Calculated properties

When orthorhombic Sn2GaInS5 (space group Cmc2_1) is calculated with r2SCAN+rVV10, the E above hull is 18 meV per atom, the E_coh per atom is 3.77 eV atom⁻¹, the density is 4.70 g/cc and the formation energy E_f calculated with spin–orbit coupling (SOC) is -0.656 eV atom⁻¹. We ran r2SCAN+rVV10 on Tl2GeOS2 (space group P-1) and found that its E above hull is 58 meV per atom, its E_coh per atom is 3.75 eV atom⁻¹, its density is 6.44 g/cc and its formation energy E_f calculated with spin–orbit coupling (SOC) is -0.739 eV atom⁻¹. When tetragonal ZnCoGd2As2O2 (space group P-4m2) is calculated with DFT (r2SCAN), the E above hull is 51 meV per atom, the E_coh per atom is 5.12 eV atom⁻¹ and the density is 7.53 g/cc. We ran r2SCAN+rVV10 on monoclinic Sn2Rb2SeS2 (space group C2/m) and found that its E above hull is 52 meV per atom, its E_coh per atom is 3.40 eV atom⁻¹, its density is 4.26 g/cc and its formation energy E_f calculated with spin–orbit coupling (SOC) is -0.898 eV atom⁻¹. When monoclinic Rb3OF (space group C2/c) is calculated with r2SCAN+rVV10, the E above hull is 74 meV per atom, the E_coh per atom is 3.01 eV atom⁻¹ and the density is 3.40 g/cc. When tetragonal PbFr2F4 (space group I4/mmm) is calculated with DFT (r2SCAN), the E above hull is 3 meV per atom, the density is 6.77 g/cc and the formation energy E_f calculated with spin–orbit coupling (SOC) is -2.648 eV atom⁻¹. We ran DFT (r2SCAN) on UCm6O12 (space group R-3) and found that its E above hull is 0.0 meV per atom, its E_coh per atom is 6.84 eV atom⁻¹, its density is 10.84 g/cc, its net magnetic moment is 0.00 μB per formula unit and its formation energy E_f calculated with spin–orbit coupling (SOC) is -3.554 eV atom⁻¹. We ran DFT (r2SCAN) on orthorhombic CuPbTe2O7 (space group Pbcm) and found that its E above hull is 0.0 meV per atom, its E_coh per atom is 3.93 eV atom⁻¹, its density is 7.06 g/cc and its formation energy E_f calculated with spin–orbit coupling (SOC) is -1.056 eV atom⁻¹. We ran DFT (r2SCAN) on orthorhombic Pa2CrCaO8 (space group Cmmm) and found that its E above hull is 212 meV per atom, its E_coh per atom is 6.67 eV atom⁻¹, its density is 6.92 g/cc and its formation energy E_f calculated with spin–orbit coupling (SOC) is -3.266 eV atom⁻¹. When trigonal Pu2CrBa3O9 (space group P3m1) is calculated with r2SCAN+U, the E above hull is 25 meV per atom and the density is 7.99 g/cc. When Fr2HgCl4 (space group I4/mmm) is calculated with r2SCAN+rVV10, the E above hull is 0.0 meV per atom, the density is 5.34 g/cc and the formation energy E_f calculated with spin–orbit coupling (SOC) is -1.704 eV atom⁻¹. When hexagonal GdKO2 (space group P6_3/mmc) is calculated with DFT (r2SCAN), the E above hull is 0.0 meV per atom, the E_coh per atom is 5.55 eV atom⁻¹ and the density is 5.70 g/cc. Experiment gives GdKO2 (α-NaFeO2 type, R-3m) a density of 5.73 g/cm³ (X-ray density).